r²SCAN+U predicts that MnNbI<sub>5</sub> (Ama2) has a volumetric mass density of 4.10 g/cm^3 and an energy relative to the most stable decomposition products of 38 meV atom⁻¹. r²SCAN+rVV10 predicts that C (R-3m) has a volumetric mass density of 2.22 g/cm^3, an energy relative to the most stable decomposition products of 6 meV atom⁻¹, a cohesion energy of 7.70 eV per atom and a DOS(E<sub>F</sub>) of 0.01 per eV per atom. Measurements on C (diamond, Fd-3m) find a cohesive energy of 710 kJ/mol (approximate value). Measurements on C (hexagonal, P63/mmc) find a density of 2.25 g/cm³ (293 K). r²SCAN+rVV10 predicts that LiScTe<sub>2</sub> (P-3m1) has a volumetric mass density of 4.99 g/cm^3, an energy relative to the most stable decomposition products of -52 meV atom⁻¹ and a cohesion energy of 4.11 eV per atom. r²SCAN+rVV10 gives RbCdF<sub>3</sub> (I4/mcm) a volumetric mass density of 5.04 g/cm^3, an energy relative to the most stable decomposition products of -14 meV atom⁻¹ and a cohesion energy of 3.71 eV per atom. In the lab, RbCdF3 (perovskite (cubic), Pm-3m) shows a density of 4.971 g/cm³ (298 K, X-ray). r²SCAN+rVV10 predicts that TlPbSCl (Cmcm) has a volumetric mass density of 7.14 g/cm^3, an energy relative to the most stable decomposition products of 37 meV atom⁻¹ and a cohesion energy of 3.37 eV per atom. DFT-PBE predicts that LiGaO<sub>2</sub> (P4<sub>1</sub>2<sub>1</sub>2) has a volumetric mass density of 3.886 g/cm^3, a ⟨d<sub>NN</sub>⟩ of 1.883 Å, a lattice parameter a of 5.372 Å, a lattice constant c of 6.436 Å and a mean separation ⟨d⟩ between gallium and its 4 closest neighbors of 1.873 Å. Experimentally, LiGaO2 (phase not stated) has a density of 4187 kg/m³ (single crystal, orthorhombic 2mm). DFT-r2SCAN gives CaPd<sub>2</sub>As<sub>2</sub> (I4/mmm) a volumetric mass density of 7.06 g/cm^3, an energy relative to the most stable decomposition products of 15 meV atom⁻¹, a cohesion energy of 4.00 eV per atom and a DOS(E<sub>F</sub>) of 0.35 per eV per atom. DFT-r2SCAN predicts that LiPtAg (F-43m) has a volumetric mass density of 9.00 g/cm^3, a cohesion energy of 3.27 eV per atom and a DOS(E<sub>F</sub>) of 0.227 per eV per atom. DFT-r2SCAN gives Sc<sub>2</sub>Al (P6<sub>3</sub>/mmc) a volumetric mass density of 3.04 g/cm^3, an energy relative to the most stable decomposition products of -22 meV atom⁻¹, a cohesion energy of 4.26 eV per atom and a DOS(E<sub>F</sub>) of 0.90 per eV per atom. DFT-r2SCAN predicts that TlCuF<sub>3</sub> (I4/mcm) has a volumetric mass density of 7.50 g/cm^3, an energy relative to the most stable decomposition products of -32 meV atom⁻¹ and a cohesion energy of 3.63 eV per atom. DFT-PBE predicts that MgRh<sub>7</sub>H<sub>2</sub> (Fm-3m) has a volumetric mass density of 10.42 g/cm^3, an energy relative to the most stable decomposition products of -8 meV atom⁻¹, a cohesion energy of 4.74 eV per atom and a DOS(E<sub>F</sub>) of 0.79 per eV per atom. DFT-r2SCAN gives Ba<sub>2</sub>(BO<sub>3</sub>)Br (P-3m1) a volumetric mass density of 4.68 g/cm^3, an energy relative to the most stable decomposition products of -18 meV atom⁻¹ and a cohesion energy of 5.84 eV per atom. DFT-r2SCAN predicts that Li2CrO4 (Pmn21) has a volumetric mass density of 2.46 g/cm^3, an energy relative to the most stable decomposition products of 20 meV atom⁻¹ and a cohesion energy of 4.69 eV per atom. As measured, Li2CrO4 (phenacite structure, R-3) has a density of 2.426 g/cm³. DFT-r2SCAN predicts that MgAlB<sub>4</sub> (P6/mmm) has a volumetric mass density of 2.94 g/cm^3, an energy relative to the most stable decomposition products of -29 meV atom⁻¹, a cohesion energy of 5.19 eV per atom and a DOS(E<sub>F</sub>) of 0.11 per eV per atom. r²SCAN+U gives BaMnSi2O6 (Pmn21) a volumetric mass density of 3.75 g/cm^3. DFT-PBE predicts that KSbF6 (Cmcm) has a volumetric mass density of 2.08 g/cm^3 and a cohesion energy of 3.85 eV per atom. Measurements on KSbF6 (cubic, Ia-3) find a density of 3.457 g/cm³.